Calculated properties

- Ce<sub>2</sub>NpN<sub>2</sub>Se<sub>2</sub> (C2/m): DFT (r2SCAN) density of states at the Fermi energy including spin-orbit interaction 0.12 per eV per atom
- TiMn6Ge6 (P6/mmm): DFT (r2SCAN) site magnetic moment (max.) 2.43 Bohr magnetons, J<sub>s</sub> 0.84 T, spin polarization ratio at the Fermi energy (absolute value) 14 %, energy by which FM order is favored over the best competing order 5 meV per magnetic atom
- Co(0001) deposited on orthorhombic perovskite-type LaScO<sub>3</sub>(100): r²SCAN+rVV10 with HSE06 band edges electron Schottky barrier 2.29 eV
- Sc<sub>3</sub>ZrCo<sub>8</sub> (R3m), Hf<sub>Sc</sub> (next to 12 Co, 1 Sc and 3 Zr), 1 of 9 replaced: r²SCAN+rVV10 D(E) averaged from about 0.4 eV below to about 0.4 eV above E<sub>F</sub> 1.240 states/eV per atom
- BeCdSn<sub>2</sub>P<sub>4</sub> (I-4): DFT (r2SCAN) closest Be–P contact distance 2.22 Å, closest Sn–P contact distance 2.51 Å, closest Cd–P contact distance 2.54 Å
- cubic YN(100) covered by monoclinic Nb<sub>2</sub>Se<sub>3</sub>(10-1): r²SCAN+rVV10 (remark: this method failed a lab check: work of separation) ideal work of separation (W<sub>sep</sub>) 0.843 J m-2
- ZnO (Pbca): DFT (r2SCAN) density-of-states mass of conduction electrons 0.21 m₀, effective density of states for electrons at T = 300 K 2.5e+18 cm^-3, energy difference between the first and second conduction bands 4.34 eV, m<sub>h</sub>* 1.3 m₀, DOS effective mass m*<sub>DOS</sub> (holes) 1.6 m₀, 300 K effective density of valence-band states N<sub>V</sub> 5.1e+19 cm^-3; vs experiment: ZnO (wurtzite, P63mc): hole mass 0.59 m_e (single value)
- Ta<sub>2</sub>Co<sub>8</sub>NiGa (P3m1): DFT (r2SCAN) magnetization M 0.9 Bohr magnetons per atom
- Zr3TaSe8 (C2/m), sheet, 1 layer: r²SCAN+D3(BJ)-ATM energy of cleavage 0.3 J m-2
- KBiTa<sub>4</sub>O<sub>4</sub>F<sub>16</sub> (Pnn2): r²SCANh atomic volume 17 A^3/atom
- TbAl2Ge2 (P-3m1), (10-11) surface: r²SCAN+rVV10 E<sub>surf</sub> 0.9 J m-2
- CaMgTe<sub>2</sub> (R-3m): r²SCAN+rVV10 calcium electric field gradient (V<sub>zz</sub>) -0.163 ×10²¹ V/m², asymmetry parameter of the electric field gradient at Ca 0.00, unsigned quadrupole coupling constant (QCC) of Ca 0.160 MHz, max. NQR freq. (Ca) 0.034 MHz, magnesium electric field gradient (V<sub>zz</sub>) 0.117 ×10²¹ V/m², asymmetry parameter of the electric field gradient at Mg 0.00